Simulation summary

With LDA, we obtain for PdRuNb (P6$_{3}$/mmc) a DOS near E$_{F}$ (about ±0.2 eV) of 0.696 states/eV per atom.
Calculations on GaGeSbSe (P3m1) with r2SCAN+rVV10 yield a modulus of elasticity in shear of 18.4 GPa, a modulus of elasticity of 45.7 GPa, a ν of 0.24, a ρ$_{calc}$ of 5.22 g/cm^3, a bulk modulus of 22.7 GPa and an elastic anisotropy (universal index) of 3.5.
With r2SCAN with HSE06 band edges, we obtain for Al on Si's site in BaSi(PO4)2 (C2/m) (in the growth that favours it most) (remark: further charges may be stable) an energy of formation for net charge 0 with the electron chemical potential at the VBM of 1.15 eV and an energy of formation for net charge -1 with the electron chemical potential at the VBM of 2.65 eV.
With PBEsol+U, we obtain for H4FeO2Br2 (C2/m) a hole effective mass m$_{h}$* harmonically averaged over directions of 2.936 m_e and a maximum site-projected spin moment of 3.697 μB.
With r2SCAN+U+rVV10 shifted to the HSE06 gap, we obtain for MnNaIBr$_{2}$ (P2$_{1}$/m) a long-wavelength index of refraction of 1.89, an optical permittivity ε$_{opt}$ of 3.57, a n at 589 nm of 1.94, a birefringence in the long-wavelength limit of 0.048, a 589 nm birefringence of 0.058 and an Abbe number of 25.
Calculations on the (210) face of cherepanovite (RhAs) with PBEsol yield a surface formation energy of 1.06 J/m^2.
Calculations on Rb4K8SbAsBi2 (Imm2) with MACE-MPA-0+D3(BJ) (machine-learned potential) yield an E$_{form}$ of -0.35 eV/atom.
With HSE06, we obtain for Rb2TcI4Cl2 (C2/m) a theoretical smallest direct band-gap energy E$_{g}$,dir of 2.00 eV.
Calculations on In$_{4}$AgLa$_{5}$ (P4/mmm) with r²SCAN yield a saturation magnetization of 0.009 T and a spin polarization at the Fermi level of -1 %.
Calculations on HfPtRhIn (F-43m) with SevenNet-0 (machine-learned potential) yield a lowest zone-center optical phonon frequency (negative if imaginary) of 54.26 cm⁻¹.
Calculations on PdSrCl$_{6}$ (R$\bar{3}$m) with r2SCAN+rVV10 yield an electron effective mass m* of 0.41 m_e.
Calculations on a random mixed crystal of AgAl(S$_{0.896}$Se$_{0.104}$)$_{2}$ (I$\bar{4}$2d) with HSE06 yield a theoretical bandgap energy of 2.99 eV.